Simulation summary

We ran r2SCAN+rVV10 on RbAgZrTe3 (P2_1/m) and found that its formation energy from the elements is -0.95 eV per atom.